Simulation summary

formula  space group  functional  result
PuBrF  P4/nmm  r2SCAN+U  n(F 2p) per atom summed over filled states 5.5; normalized first moment of the occupied F 2p projected density of states about EF -7.94 eV
La5Co  C2/m  r²SCAN  n(La 5d) per atom summed over filled states 2.3; normalized first moment of the occupied La 5d projected density of states about EF -1.24 eV; n(La 4f) per atom summed over filled states 0.1; normalized first moment of the occupied La 4f projected density of states about EF -1.00 eV; n(Co 3d) per atom summed over filled states 7.9; normalized first moment of the occupied Co 3d projected density of states about EF -1.58 eV
orthorhombic Fe5CoGa2  No. 55  r²SCAN  n(Fe 3d) per atom summed over filled states 6.7; normalized first moment of the occupied Fe 3d projected density of states about EF -2.84 eV; n(Co 3d) per atom summed over filled states 7.7; normalized first moment of the occupied Co 3d projected density of states about EF -2.84 eV; n(Ga 4s) per atom summed over filled states 1.3; normalized first moment of the occupied Ga 4s projected density of states about EF -7.70 eV
Ba2Au6ZnAl  R-3m  r²SCAN  n(Al 3p) per atom summed over filled states 2.8; normalized first moment of the occupied Al 3p projected density of states about EF -3.47 eV
LaY6Pd3  Cmc21  r²SCAN  n(La 5d) per atom summed over filled states 2.4; normalized first moment of the occupied La 5d projected density of states about EF -1.40 eV; n(La 4f) per atom summed over filled states 0.1; normalized first moment of the occupied La 4f projected density of states about EF -1.48 eV; n(Y 4d) per atom summed over filled states 1.9; normalized first moment of the occupied Y 4d projected density of states about EF -1.55 eV
monoclinic Zr2TiNi2Pd2As4  No. 6  r²SCAN  n(Pd 4d) per atom summed over filled states 9.2; normalized first moment of the occupied Pd 4d projected density of states about EF -3.77 eV; n(As 4s) per atom summed over filled states 1.6; normalized first moment of the occupied As 4s projected density of states about EF -12.12 eV; n(As 4p) per atom summed over filled states 3.8; normalized first moment of the occupied As 4p projected density of states about EF -4.23 eV
rhombohedral Ir2Cu3  No. 166  r²SCAN  n(Ir 5d) per atom summed over filled states 7.9; normalized first moment of the occupied Ir 5d projected density of states about EF -3.84 eV; n(Cu 3d) per atom summed over filled states 9.8; normalized first moment of the occupied Cu 3d projected density of states about EF -2.82 eV
LaCu2ZnAl  I-4m2  r²SCAN  n(La 5d) per atom summed over filled states 2.4; normalized first moment of the occupied La 5d projected density of states about EF -2.19 eV; n(La 4f) per atom summed over filled states 0.2; normalized first moment of the occupied La 4f projected density of states about EF -1.58 eV; n(Cu 3d) per atom summed over filled states 9.7; normalized first moment of the occupied Cu 3d projected density of states about EF -3.26 eV
monoclinic C14H12ClNO  No. 7  r2SCAN+rVV10  n(C 2p) per atom summed over filled states 2.8; occupied C 2p band centre relative to the VBM -4.97 eV; n(H 1s) per atom summed over filled states 0.7; occupied H 1s band centre relative to the VBM -5.85 eV; n(O 2p) per atom summed over filled states 4.6; occupied O 2p band centre relative to the VBM -4.96 eV
rhombohedral RbTlGa2Br8  No. 148  r2SCAN+rVV10  n(Rb 4p) per atom summed over filled states 6.0; occupied Rb 4p band centre relative to the VBM -9.37 eV; n(Tl 6s) per atom summed over filled states 2.0; occupied Tl 6s band centre relative to the VBM -3.14 eV; n(Tl 6p) per atom summed over filled states 0.7; n(Ga 4s) per atom summed over filled states 0.9
tetragonal Sr2AgIn12  No. 125  r²SCAN  n(Ag 4d) per atom summed over filled states 9.7; normalized first moment of the occupied Ag 4d projected density of states about EF -5.62 eV; n(In 5s) per atom summed over filled states 1.2; normalized first moment of the occupied In 5s projected density of states about EF -5.50 eV; n(In 5p) per atom summed over filled states 2.1; normalized first moment of the occupied In 5p projected density of states about EF -2.93 eV
orthorhombic SrPdO2  No. 63  r²SCAN  n(Pd 4d) per atom summed over filled states 8.6; occupied Pd 4d band centre relative to the VBM -3.28 eV; n(O 2p) per atom summed over filled states 5.1; occupied O 2p band centre relative to the VBM -3.93 eV